Simulation summary

Calculations on the (10-14) face of Y2SiTe (space group No. 166) with the study of adsorption in HSE06 (starting from r2SCAN+rVV10's structures) (remark: at this coverage) yield an oxygen adsorption energy calculated with the HSE06 hybrid functional of -1.22 eV and a HSE06 adsorption energy of O relative to that of S of 0.63 eV.